First-principles data

Measurements on Ni (Fm-3m) find a Sommerfeld coefficient of 7.02 mJ/(mol K²) (low-temperature specific heat). PBEsol+DMFT gives hexagonal close-packed Ni a Sommerfeld coefficient γ of 26.14 mJ/(mol K²).
r2SCAN meta-GGA gives Ca₃Cu₄Mg₇ in C2/m, no. 12 a formation energy relative to the convex hull of 57 meV atom⁻¹, an atomization energy per atom of 2.49 eV atom⁻¹, an electronic density of states at the Fermi level N(EF) of 0.48 per eV per atom, a Sommerfeld parameter γ from the bare DOS at EF of 15.7 mJ/(mol K²) and a theoretical density of 2.95 g/cm3.
r2SCAN meta-GGA gives FeH₈Mg₂Yb in P3̄m1, no. 164 a formation energy relative to the convex hull of 15 meV atom⁻¹, an atomization energy per atom of 2.81 eV atom⁻¹, an electronic density of states at the Fermi level N(EF) of 0.09 per eV per atom, a Sommerfeld parameter γ from the bare DOS at EF of 2.4 mJ/(mol K²), a theoretical density of 4.63 g/cm3 and a ΔHf (incl. SOC) of -0.402 eV atom⁻¹.
r2SCAN meta-GGA predicts that AlCuGaLa in R3m, no. 160 has a formation energy relative to the convex hull of 102 meV atom⁻¹, an atomization energy per atom of 4.05 eV atom⁻¹, an electronic density of states at the Fermi level N(EF) of 0.54 per eV per atom, a Sommerfeld parameter γ from the bare DOS at EF of 5.08 mJ/(mol K²) and a theoretical density of 5.88 g/cm3.
PBEsol+DMFT gives Fe₆Ga₂N in P4/mmm, no. 123 (+0.8% biaxial strain in the (001) plane) a Sommerfeld coefficient γ of 174.24 mJ/(mol K²).
r2SCAN meta-GGA predicts that Ir₂NbTi₅ in P4̄m2, no. 115 has a formation energy relative to the convex hull of 0.0 meV atom⁻¹, an atomization energy per atom of 6.12 eV atom⁻¹, an electronic density of states at the Fermi level N(EF) of 0.92 per eV per atom, a Sommerfeld parameter γ from the bare DOS at EF of 17.28 mJ/(mol K²), a theoretical density of 9.38 g/cm3 and a ΔHf (incl. SOC) of -0.616 eV atom⁻¹.
r2SCAN meta-GGA predicts that Ta4C3N in Pm-3m has a formation energy relative to the convex hull of 81 meV atom⁻¹, an atomization energy per atom of 8.21 eV atom⁻¹, an electronic density of states at the Fermi level N(EF) of 0.33 per eV per atom, a Sommerfeld parameter γ from the bare DOS at EF of 6.24 mJ/(mol K²), a theoretical density of 14.63 g/cm3 and a ΔHf (incl. SOC) of -0.765 eV atom⁻¹.
r2SCAN, quasi-harmonic to first order, at constant pressure, with the electrons' part, if any predicts that ordered TiGe₀.₁₂₅Si₀.₈₇₅ in P1̄, no. 2 has a r2SCAN isobaric heat capacity at 300 K of 43.4 J/(mol K).